DFT results

crystal  symmetry  case  method  result  observed
Hg1 O2 Tl2  C2/m  -  r2SCAN+rVV10, harmonic  ratio of the lowest phonon gap's upper edge to its lower (1 if there is no gap) by r2SCAN 1.53; zero-point energy by r2SCAN 34.8 meV per atom; vibrational entropy at 298 K by r2SCAN 204.5 J/(mol K)  -
RbPdTlP2  Cmcm  element: Rb  r2SCAN, harmonic  ratio of the lowest phonon gap's upper edge to its lower (1 if there is no gap) by r2SCAN 1.72; zero-point energy by r2SCAN 25.4 meV per atom; vibrational entropy at 298 K by r2SCAN 227.5 J/(mol K); mean frequency of Rb's vibrations by r2SCAN 63 cm⁻¹; mean force constant of Rb by r2SCAN 23 N/m  -
Ba2 N2 Pd1 Rh1  Pmmm  -  r2SCAN, harmonic  ratio of the lowest phonon gap's upper edge to its lower (1 if there is no gap) by r2SCAN 1.16; zero-point energy by r2SCAN 43.9 meV per atom; vibrational entropy at 298 K by r2SCAN 194.4 J/(mol K)  -
Cs2P4S11  C2  -  r2SCAN+rVV10, harmonic  ratio of the lowest phonon gap's upper edge to its lower (1 if there is no gap) by r2SCAN 1.05; zero-point energy by r2SCAN 47.2 meV per atom; vibrational entropy at 298 K by r2SCAN 517 J/(mol K); harmonic heat capacity at 298 K by r2SCAN 360 J/(mol K)  -
cubic dicalcium silicide (Ca2Si)  -  -  r2SCAN, harmonic  ratio of the lowest phonon gap's upper edge to its lower (1 if there is no gap) by r2SCAN 1; zero-point energy by r2SCAN 32.7 meV per atom; vibrational entropy at 298 K by r2SCAN 94.2 J/(mol K)  -
fluorite-type scandium dihydride (ScH2)  -  -  r2SCAN, harmonic  ratio of the lowest phonon gap's upper edge to its lower (1 if there is no gap) by r2SCAN 3.05; zero-point energy by r2SCAN 150.9 meV per atom; vibrational entropy at 298 K by r2SCAN 27.9 J/(mol K)  -
half-Heusler VCoGe  -  element: Ge  r2SCAN, harmonic  ratio of the lowest phonon gap's upper edge to its lower (1 if there is no gap) by r2SCAN 1; zero-point energy by r2SCAN 44.8 meV per atom; vibrational entropy at 298 K by r2SCAN 72.0 J/(mol K); harmonic heat capacity at 298 K by r2SCAN 66.6 J/(mol K); mean frequency of Ge's vibrations by r2SCAN 209 cm⁻¹; root-mean-square displacement of Ge along one axis at 298 K by r2SCAN 0.061 Å  -
NbO  Pm-3m  -  r2SCAN, harmonic  ratio of the lowest phonon gap's upper edge to its lower (1 if there is no gap) by r2SCAN 1.25; zero-point energy by r2SCAN 60.1 meV per atom; vibrational entropy at 298 K by r2SCAN 40.4 J/(mol K)  standard entropy = 48.1 J/(mol K) (298 K)
Al1 Ba1 Ge1  P63/mmc  -  r2SCAN+rVV10, harmonic  ratio of the lowest phonon gap's upper edge to its lower (1 if there is no gap) by r2SCAN 1.57; zero-point energy by r2SCAN 28.1 meV per atom; vibrational entropy at 298 K by r2SCAN 115.5 J/(mol K)  -
Ac1 Na1 Te2  R-3m  element: Na  r2SCAN, harmonic  ratio of the lowest phonon gap's upper edge to its lower (1 if there is no gap) by r2SCAN 1; zero-point energy by r2SCAN 16.6 meV per atom; vibrational entropy at 298 K by r2SCAN 192.4 J/(mol K); mean frequency of Na's vibrations by r2SCAN 109 cm⁻¹; mean force constant of Na by r2SCAN 17 N/m; root-mean-square displacement of Na along one axis at 0 K by r2SCAN 0.0841 Å  -
SmCoGe2  Cmcm  -  r2SCAN, harmonic  ratio of the lowest phonon gap's upper edge to its lower (1 if there is no gap) by r2SCAN 1.04; zero-point energy by r2SCAN 29.7 meV per atom; vibrational entropy at 298 K by r2SCAN 139.2 J/(mol K)  -
Li2 Tl1  Cmcm  -  r2SCAN, harmonic  ratio of the lowest phonon gap's upper edge to its lower (1 if there is no gap) by r2SCAN 1.31; zero-point energy by r2SCAN 36.5 meV per atom; vibrational entropy at 298 K by r2SCAN 102.9 J/(mol K)  -
Al2 Ti1 Zn1  P4/mmm  -  r2SCAN, harmonic  ratio of the lowest phonon gap's upper edge to its lower (1 if there is no gap) by r2SCAN 1; zero-point energy by r2SCAN 44.4 meV per atom; vibrational entropy at 298 K by r2SCAN 97.6 J/(mol K)  -
Li1 Ni4 Sn5  P-6m2  -  r2SCAN, harmonic  ratio of the lowest phonon gap's upper edge to its lower (1 if there is no gap) by r2SCAN 1.1; zero-point energy by r2SCAN 31.1 meV per atom; vibrational entropy at 298 K by r2SCAN 341 J/(mol K)  -
Cu2 Li4 Ni1 O5  C2/m  -  harmonic phonons (r2SCAN, with PBEsol+U's Born charges)  ratio of the lowest phonon gap's upper edge to its lower (1 if there is no gap) by r2SCAN 1; zero-point energy by r2SCAN 72.1 meV per atom; vibrational entropy at 298 K by r2SCAN 193 J/(mol K); harmonic heat capacity at 298 K by r2SCAN 221 J/(mol K)  -
Rb3BaHTe2  I4mm  element: Ba  r2SCAN, harmonic  ratio of the lowest phonon gap's upper edge to its lower (1 if there is no gap) by r2SCAN 5.5; zero-point energy by r2SCAN 30.5 meV per atom; vibrational entropy at 298 K by r2SCAN 327.6 J/(mol K); harmonic heat capacity at 298 K by r2SCAN 157.5 J/(mol K); mean frequency of Ba's vibrations by r2SCAN 63 cm⁻¹; root-mean-square displacement of Ba along one axis at 298 K by r2SCAN 0.151 Å  -